Calculated properties

Task: estimate the r2SCAN+rVV10 result for Li₃Y₃USe₈ in R-3m, no. 166.
Answer: m_e* in the ab plane 5.9 m0

Q: What does r²SCAN give for Cs₂KNpO₄ in P2/m, no. 10?
A: The electron effective mass along the a axis is 1.0 m0, the electron effective mass along [010] is 1.7 m0 and the electron effective mass perpendicular to the ab plane is 11 m0.

Task: estimate the r2SCAN+rVV10 result for CsHI in Immm, no. 71.
Answer: electron effective mass along the a axis 0.53 m0, electron effective mass along [010] 0.92 m0 and electron effective mass m_e* along the c direction 1.5 m0

Task: estimate the r²SCAN result for RbNaF₂ in P4/nmm, no. 129.
Answer: m_e* in the ab plane 0.51 m0 and electron effective mass m_e* along the c direction 0.54 m0

Task: estimate the r2SCAN+rVV10 result for RbAuZrS₃ in P2₁/m, no. 11.
Answer: electron effective mass along [010] 0.64 m0, electron effective mass along [101] 0.92 m0 and m_e* at 6° from [10−1] 28 m0

Q: What does r2SCAN+U give for K₃MnO₃ in P2₁/c, no. 14?
A: The effective mass of conduction electrons along a direction inclined 3° to the reciprocal lattice vector a* is 2.0 m0, the electron m* at 3° relative to the c axis is 2.8 m0 and the electron effective mass along [010] is 3.5 m0.

Q: What does r²SCAN give for LaHfNbO₆ in P-31c, no. 163?
A: The m_e* in the ab plane is 5.1 m0 and the electron effective mass m_e* along the c direction is 7.6 m0.

Task: estimate the r²SCAN result for WO₃ in R-3c, no. 167.
Answer: m_e* in the ab plane 0.32 m0 and electron effective mass m_e* along the c direction 0.29 m0
When WO3 (P21/c) is measured, the electron mass is 0.9 m_e (298 K, approximate value).

Task: estimate the r²SCAN result for Mg₂PdO₄ in Imma, no. 74.
Answer: electron effective mass along [010] 0.67 m0, electron effective mass along the a axis 0.88 m0 and electron effective mass m_e* along the c direction 1.1 m0

Q: What does r²SCAN give for TmPaN₂Se in I4mm, no. 107?
A: The m_e* in the ab plane is 1.2 m0 and the electron effective mass m_e* along the c direction is 3.2 m0.

Task: estimate the r2SCAN+U result for Sr₃CoScO₆ in R-3c, no. 167.
Answer: m_e* in the ab plane 10 m0 and electron effective mass m_e* along the c direction 7.6 m0

Task: estimate the r²SCAN result for CsTl2Sc3F12 in R-3m.
Answer: m_e* in the ab plane 7.0 m0

Task: estimate the r²SCAN result for NaNbF5 in C2/c.
Answer: electron effective mass m_e* along the c direction 2.6 m0

Task: estimate the r²SCAN result for Rb₃Li₂GaMo₄O₁₆ in I-42d, no. 122.
Answer: m_e* in the ab plane 3.6 m0 and electron effective mass m_e* along the c direction 2.1 m0

Task: estimate the r²SCAN result for NdPmO₂Se in P3m1, no. 156.
Answer: m_e* in the ab plane 0.56 m0 and electron effective mass m_e* along the c direction 0.81 m0

Task: estimate the r2SCAN+rVV10 result for Tl₃OsCl₇ in Cm, no. 8.
Answer: electron effective mass along [010] 2.5 m0 and electron effective mass at 13° from the normal to the ab plane 3.4 m0